Simulation summary

Sc4Ru7As6 [Im-3m] by DFT-r2SCAN → calculated band gap 0.00 eV
KRhTe2 [P-3m1] by DFT-HSE06 → calculated band gap 0.97 eV
Zr4NiZn3 [P4/mmm] by DFT-HSE06 → calculated band gap 0.00 eV
Cd$_{2}$HgTe$_{3}$ [Cmc2$_{1}$, #36] by DFT-HSE06 → calculated band gap 1.06 eV
AuSrBaO$_{3}$ [C2/m, #12] by DFT-r2SCAN → calculated band gap 0.06 eV
CsTbTe4 [P4/nbm] by DFT-HSE06 (remark: 4f levels left out) → calculated band gap 0.69 eV
Na6OTe2 [P-3m1] by r2SCAN+D4 → calculated band gap 2.04 eV
CsGeSbCl$_{6}$ [P312, #149] by DD-PBE0 → calculated band gap 4.98 eV
Ag2ZnGeTe4 [I-42m] by DFT-HSE06 (remark: doubtful) → calculated band gap 0.37 eV
antifluorite K$_{2}$Se, r2SCAN+rVV10 optimized structure by G0W0 from r2SCAN, plus r2SCAN's shift by spin-orbit coupling → calculated band gap 4.00 eV
Ir$_{4}$NiCr$_{3}$ [I4/mmm, #139] by DFT-r2SCAN → calculated band gap 0.00 eV
InLa$_{2}$NaTe$_{4}$ [P2/m, #10] by B3LYP → calculated band gap 1.87 eV